Simulation summary

Formula, Space group, Theory, Remark, Result
tetragonal TaNb2Mn3, "I4/mmm, #139", BEEF-vdW, -, unit cell volume 345.6 Å³; number of atoms in the cell 24; volume per atom 14.40 Å³
tetragonal K4OBr2, "I4/mmm, #139", DFT-PBEsol, -, unit cell volume (14 atoms) 424.3 Å³
tetragonal LaCoGa5, "P4/mmm, #123", DFT-PBEsol, -, unit-cell volume (Z = 1) 126.1 Å³
monoclinic Nb3CuRh2, "C2/m, #12", DFT (r2SCAN), -, unit cell volume 369.1 Å³; number of formula units Z 4
tetragonal SrMgF4, "P4/nmm, #129", PET-MAD-S 1.6 (machine-learned potential), -, unit-cell volume (Z = 2) 155.8 Å³; volume per atom 12.98 Å³
wolframite-type InNbO4, -, DFT-PBEsol, -, unit cell volume (Z = 2) 143.7 Å³
pyrochlore Y2Hf2O7, Fd-3m, DFT (r2SCAN), -, unit-cell volume (88 atoms) 1143 Å³
cubic Sr4As, "Pm-3m, #221", DFT (r2SCAN), -, volume of the conventional unit cell 238.0 Å³; number of atoms in the cell 5
orthorhombic GaTeI, "Pmn21, #31", HSE06+D3, -, conventional cell volume (6 atoms) 198.6 Å³
tetragonal Ca2Li2SeTeF2, "P4mm, #99", r²SCAN+rVV10, -, conventional cell volume 145.5 Å³; number of atoms in the cell 8
rhombohedral LiYbTe2, "R-3m, #166", DFT (r2SCAN), -, unit cell volume (hexagonal axes) 334.9 Å³; number of formula units Z 3
orthorhombic Cu2TiTe3, "Imm2, #44", r²SCAN+rVV10, -, conventional cell volume 314.2 Å³; number of formula units Z 2
rhombohedral Sb, R-3m, DFT-PBE, -, "volume of the conventional unit cell (hexagonal axes, 6 atoms) 191.7 Å³; volume per atom 31.95 Å³"
cubic Rb2ReI6, "Fm-3m, #225", hybrid DFT (HSE06), not the ground state, unit cell volume 1551 Å³; number of formula units Z 4
BaGa4, I4/mmm, r²SCAN+D3(BJ), -, unit-cell volume 221.3 Å³; number of formula units Z 2
monoclinic CoNb2(P2O7)3, "P21/c, #14", r²SCAN+U, -, unit cell volume (Z = 2) 797.4 Å³
cubic LaB6, "Pm-3m, #221", PET-MAD-S 1.6 (machine-learned potential), -, cell volume 72.64 Å³; number of formula units Z 1; volume per atom 10.38 Å³
UIrSn2, Immm, PET-OMat-S (machine-learned potential), -, volume of the unit cell (Z = 8) 744.8 Å³
tetragonal Al5P2AsSb2, "I-4m2, #119", DFT-PBEsol, -, volume of the conventional unit cell 482.9 Å³; number of formula units Z 2
monoclinic BiAsSe4, "Cm, #8", PET-OMat-S (machine-learned potential), -, volume of the conventional unit cell 329.9 Å³; number of atoms in the cell 12
rhombohedral AsI3, "R-3, #148", rev-vdW-DF2, -, volume of the conventional unit cell (hexagonal axes) 885.4 Å³; number of atoms in the cell 24
tetragonal CdHgS2, "P-4m2, #115", DFT-PBEsol, -, volume of the unit cell 100.4 Å³; number of formula units Z 1
trigonal Bi5SbSe2Te7, "P3m1, #156", DFT (LDA), -, unit-cell volume (15 atoms) 474.0 Å³
monoclinic Hf2TeSe, "Pc, #7", DFT (r2SCAN), -, unit cell volume 171.3 Å³; number of formula units Z 2